Task: estimate the GGA-PBEsol result for wurtzite-derived magnesium germanium nitride.
Answer: volume of the unit cell (16 atoms) 188.6 Å³

Q: What does PET-OMAD-S (machine-learned potential) give for orthorhombic TiTaPtAl₃ intermetallic in Amm2, no. 38?
A: The volume of the unit cell is 184.8 Å³ and the number of atoms in the cell is 12.

Task: estimate the PET-MAD-S 1.6 (machine-learned potential) result for orthorhombic ordered ZnS₀.₄Se₀.₆ in Imm2, no. 44.
Answer: volume of the unit cell (20 atoms) 428.6 Å³

Q: What does PET-MAD-S 1.6 (machine-learned potential) give for hexagonal Mg₃Sc intermetallic in P6₃/mmc, no. 194?
A: The volume of the unit cell (Z = 2) is 183.0 Å³.